First-principles data

## SnNi (No. 191)
r2SCAN results
Ni 3d orbital occupancy per atom: 8.9
Ni 3d-band center vs. E_F (occupied states): -2.24 eV
Sn 5s orbital occupancy per atom: 1.5
Sn 5s-band center vs. E_F (occupied states): -8.10 eV
Sn 5p orbital occupancy per atom: 2.8
Sn 5p-band center vs. E_F (occupied states): -4.01 eV

## NiLa2Se2S2 (No. 139), gap: HSE06, wavelength: 248, period: 100, width: 30, height: 150
PBEsol, with independent particles results
n (film, λ = 248 nm): 2.56
imaginary refractive index k of the film at 248 nm: 2.30

## TlCsGeOS2 (No. 12)
HSE06 results
calculated smallest valence-to-conduction band separation at the same k-point: 3.59 eV
calculated SOC-corrected band gap: 3.29 eV
calculated lowest direct bandgap including spin-orbit interaction: 3.41 eV

## AuF2 (No. 71)
r2SCAN+rVV10 results
conduction-band effective mass: 1.70 mₑ

## UMgLi3O4N (No. 8)
r2SCAN results
rigidity modulus: 69 GPa
elastic modulus: 171 GPa

## CuBS0.5Se1.5 (I-42d), random alloy
r2SCAN results
ΔH_mix: 9.6 meV atom⁻¹
ΔH_mix/[x(1 − x)]: 0.103 eV per shared site
density: 5.37 g/cm^3
(V − V_Vegard)/V_Vegard: 0.0 %

## a-Ho2Ti2O7/4H-SiC
r2SCAN with hybrid band edges results
remark: a learned potential made the glass; 4f levels left out
valence band offset of the semiconductor with respect to the insulator: 2.104 eV

## GaLi3Cs2S4 (No. 72)
r2SCAN results
modulus of the gallium nuclear quadrupole coupling e²Qq/h: 6.29 MHz
highest nuclear quadrupole resonance frequency of gallium: 3.16 MHz
V_zz(S): 9.10 ×10²¹ V/m²
quadrupole asymmetry parameter for sulfur: 0.06
modulus of the sulfur nuclear quadrupole coupling e²Qq/h: 15.3 MHz
highest nuclear quadrupole resonance frequency of sulfur: 7.64 MHz

## AlZnPSe (No. 160), calculated at 600 K
r2SCAN results
Λ_median of heat-carrying phonons: 55 nm
median v_g of heat-carrying phonons: 2.9 km s⁻¹
κ-weighted median phonon relaxation time: 21 ps

## ZnCdMg2Te4 (No. 115)
PBEsol results
remark: without LO-TO splitting
maximum zone-center phonon frequency (no LO-TO splitting): 287 cm^-1

## Al2In4Sr3 (No. 12)
r2SCAN results
4d-projected local density of states at the Fermi level per eV per strontium atom: 0.34
5s-projected local density of states at the Fermi level per eV per indium atom: 0.022
5p-projected local density of states at the Fermi level per eV per indium atom: 0.33
3p-projected local density of states at the Fermi level per eV per aluminum atom: 0.21

## Pt5CaSi12 (No. 12)
r2SCAN results
net magnetization: 0.00 μB per atom

## rhombohedral perovskite GaLaO3, at a pressure of 1.5 GPa
HSE06+BSE results
BSE refractive index at 589 nm: 2.174

## Ag5YSr2S6 (No. 12), H at an interstitial site (H_i)
HSE06 results
(-/+) transition level above the valence band: 1.55 eV
(-/+) transition level below the conduction band: 0.74 eV

## (11-20)-oriented CdNa4As2 surface (No. 166), 7.7 Å thick layer
PBEsol results
E_surf: 0.39 J/m2

## ZrAg2BaS4 (No. 23)
r2SCAN+rVV10 results
E_above_hull: 71 meV atom⁻¹
E_coh per atom: 4.68 eV atom⁻¹
density: 4.81 g/cm^3